Calculations on Sr3Si8P14 (P21/c) with r2SCAN yield an electron DOS effective mass of 2.0 m_0, an effective density of states in the conduction band at 300 K of 6.9e+19 per cm³, a CB1–CB2 separation of 0.00 eV, a hole effective mass of 0.55 m_0, a hole DOS mass m_dh of 0.77 m_0 and an effective density of states for holes at T = 300 K of 1.7e+19 per cm³.
Calculations on Cs2TaI2Cl4 (I4/mmm) with r2SCAN+rVV10 yield an electron DOS effective mass of 1.3 m_0, an effective density of states in the conduction band at 300 K of 3.7e+19 per cm³, a separation between the lowest conduction band and the next one of the same spin of 0.16 eV, an opposite-spin CB edge relative to the overall CB minimum of 0.39 eV, a hole effective mass of 1.4 m_0 and a hole DOS mass m_dh of 0.85 m_0.
Calculations on C5H8N4O (P21/c, monoclinic) with r2SCAN+rVV10 yield an electron DOS effective mass of 14 m_0, an effective density of states in the conduction band at 300 K of 1.3e+21 per cm³, a CB1–CB2 separation of 0.00 eV, a hole effective mass of 12 m_0, a hole DOS mass m_dh of 11 m_0 and an effective density of states for holes at T = 300 K of 9.2e+20 per cm³.
With r2SCAN+rVV10, we obtain for Cs3SiS3 (C2/m, monoclinic) an electron DOS effective mass of 1.6 m_0, an effective density of states in the conduction band at 300 K of 5.1e+19 per cm³, a CB1–CB2 separation of 0.49 eV, a hole effective mass of 1.9 m_0, a hole DOS mass m_dh of 2.7 m_0 and an effective density of states for holes at T = 300 K of 1.1e+20 per cm³.